| crystal | space group | method | result |
|---|---|---|---|
| LiAsO3 | C2/c | r²SCAN | cell volume V 464.0 Å³; number of atoms in the cell 40 |
| Cu2Cr3GaO8 | R-3m | PBE+U | unit-cell volume (hexagonal axes, Z = 3) 453.6 Å³ |
| RbK3Na2Al2H12 | P4/nmm | r²SCAN | cell volume V 532.0 Å³; number of formula units Z 2 |
| Bi2InSbSe6 | Pm | r²SCAN+D3(BJ)-ATM | cell volume V 289.6 Å³; number of formula units Z 1 |
| Ti10Sn3Sb3 | P-62m | r²SCAN | cell volume V 302.6 Å³; number of atoms in the cell 16 |
| Sr3Au2Pb4 | C2/m | r²SCAN | cell volume V 551.2 Å³; number of atoms in the cell 18 |
| Pb2CGe | R3m | PET-OMAD-S (machine-learned potential) | cell volume V (hexagonal axes) 295.0 Å³; number of atoms in the cell 12; volume per atom 24.59 Å³ |
| Be12Hf | I4/mmm | PET-OMat-S (machine-learned potential) | volume of the conventional unit cell (Z = 2) 233.3 Å³; volume per atom 8.974 Å³ |
| Mg2ZnCd5O8 | Pm | r²SCAN | unit cell volume 233.2 Å³; number of atoms in the cell 16 |
| CuAl | Pnma | PET-OMat-S (machine-learned potential) | cell volume V 112.4 Å³; number of formula units Z 4 |
| Hf2ZrIn3 | Cmmm | PET-OMat-S (machine-learned potential) | cell volume (12 atoms) 262.0 Å³; volume per atom 21.83 Å³ |
| FeNi | Fd-3m | r²SCAN | volume of the unit cell 179.2 Å³; number of atoms in the cell 16 |